Simulation summary

Within r2SCAN+D3(BJ), AlSiS3 [P-31m] is found to have a volume of the unit cell of 194.3 Å³, a number of formula units Z of 2 and a volume per atom of 19.43 Å³.
Li7Ce2Co2 [Cmmm] was studied in r2SCAN, where its volume of the unit cell equals 456.5 Å³ and its number of formula units Z equals 2.
CaPtSb [Pnma] was studied in r2SCAN, where its volume of the unit cell equals 267.8 Å³ and its number of formula units Z equals 4.
Al4PAs3 [P-4m2] was studied in GFN1-xTB (tight binding), where its volume of the unit cell equals 172.5 Å³, its number of formula units Z equals 1 and its volume per atom equals 21.56 Å³.
B2 RhAl was studied in vdW-DF-cx, where its volume of the unit cell (Z = 1) equals 26.73 Å³.
CaPbHf2O6 [P4/mmm] was studied in SevenNet-0 (machine-learned potential), where its volume of the unit cell (Z = 1) equals 140.5 Å³.
NaCrTiO4 [P1] was studied in r2SCAN+U, where its volume of the unit cell equals 169.4 Å³ and its number of atoms in the cell equals 14.
Within PET-OMat-S (machine-learned potential), LiNbPtZn [F-43m] is found to have a volume of the unit cell (Z = 4) of 238.2 Å³.
Within r2SCAN, ScPd9Zn2 [P4/mmm] is found to have a volume of the unit cell (12 atoms) of 179.3 Å³ and a volume per atom of 14.94 Å³.
9R-BaGeO3 [R-3m] was studied in r2SCAN, where its volume of the unit cell (hexagonal axes) equals 588.9 Å³ and its number of atoms in the cell equals 45.
CuHg2TlTe4 [Cm] was studied in LDA, where its volume of the unit cell (Z = 2) equals 504.4 Å³.
Within rSCAN, rock-salt TiC [Fm-3m] is found to have a volume of the unit cell (Z = 4) of 80.82 Å³.
AuSnSb [F-43m] was studied in PET-OMat-S (machine-learned potential), where its volume of the unit cell equals 321.0 Å³, its number of atoms in the cell equals 12 and its volume per atom equals 26.75 Å³.
LiSbS2 [R-3] was studied in r2SCAN+rVV10, where its volume of the unit cell (hexagonal axes) equals 1548 Å³ and its number of atoms in the cell equals 72.
Within PBEsol, MnCo3 [Pm-3m] is found to have a volume of the unit cell of 40.59 Å³ and a number of atoms in the cell of 4.
YbTe2 [P4/nmm] was studied in r2SCAN+rVV10, where its volume of the unit cell equals 173.9 Å³ and its number of formula units Z equals 2.